Computed values

compound  space group  case  theory  remark  result
PrRb2Cl5  Pnma, orthorhombic  -  r2SCAN+rVV10  -  hole effective mass along the a axis 7.1 m0; b-axis hole mass mh,b 12 m0; effective mass of holes in the c direction 24 m0
hafnium aluminum oxynitride glass (Al/(Hf+Al) = 0.27, N/(N+O) = 0.4)  -  -  r2SCAN+rVV10  a learned potential made the glass  density ρ 8.52 g/cm^3
CoFeS2  P-4m2, tetragonal  -  r2SCAN+rVV10  -  lowest zone-center optical phonon frequency (negative if imaginary) 239.4 cm-1
orthorhombic YF3(010)/cubic GaSb(110) interface  -  -  r2SCAN+rVV10  -  work of separation (WoS) 0.28 J m⁻²; shortest distance across the interface 2.93 Å; interface dipole (ID) 0.11 eV
Ca3SrO4  Pm-3m, cubic  (001) biaxial strain, ε = +1%  PBEsol+D3(BJ)  -  strain energy per atom 2.272 meV atom⁻¹; average in-plane stress (tensile positive) 2.516 GPa
Cu2Ni5Nb  I4/mmm, tetragonal  -  r²SCAN  -  Cu quadrupolar coupling magnitude 1.01 MHz; highest Cu NQR frequency 0.504 MHz
WLu2O6  P2/c, monoclinic  missing O atom, at (0.35, 0.03, 0.07), Wyckoff 4g, synthesis conditions most conducive to this defect  r2SCAN with HSE06 band edges  further charges may be stable  E_f(q = +2, EF = E_VBM) -5.13 eV; E_f(q = +1, EF = E_VBM) -1.58 eV; E_f(q = 0, EF = E_VBM) 2.14 eV
La_Ti substitutional defect at the Si(001)/C49-TiSi2(010) interface  -  2D concentration of 1.69×10¹⁴ atoms per cm²  HSE  a lone dopant may differ; an idealized interface; the same calculation in r2SCAN failed its lab check  ΔφBn, doped minus clean interface -0.04 eV